Calculated properties

Within r2SCAN meta-GGA, Au1 Mn1 Pd2 in P4/mmm, No. 123 is found to have a shear modulus G of 58.9 GPa, a modulus of elasticity in tension of 157 GPa, a Poisson's ratio of 0.33, a mass density of 12.5 g cm⁻³, a hydrostatic bulk modulus of 156 GPa and a universal anisotropy of 0.97. Within HSE06 hybrid DFT, F6 Li1 Na1 Pt1 in P-31c, No. 163 is found to have a computed minimum direct band gap of 4.88 eV, a computed Eg (with SOC) of 4.70 eV and a computed direct band gap with SOC of 4.71 eV.